Calculations on Hf vacancy in orthorhombic-I HfO2 (Pbca) with r²SCAN with HSE06 band edges yield a zero-phonon line for electron capture in charge state -3 of 3.87 eV, a Franck-Condon shift d_FC for capture of an electron by a center of charge -3 of 1.40 eV, a mean phonon energy ħω for electron capture at q = -3 of 55 meV, a lower bound on the Huang–Rhys factor S for electron capture in charge state -3 of 25.4, a classical barrier for nonradiative electron capture in the -3 charge state of 1.09 eV and a PL band maximum ħω_max for radiative capture of a CBM electron in charge state -3 of 2.47 eV.

With r²SCAN with HSE06 band edges, we obtain for YAs in contact with BeTe (001) (remark: this method failed a lab check: a barrier's change between two contacts on one III–V crystal; this method failed a lab check: a barrier's change between two nitrides or other such compounds on Si or Ge) an n-type Schottky barrier of 1.53 eV and a p-type Schottky barrier of 0.877 eV.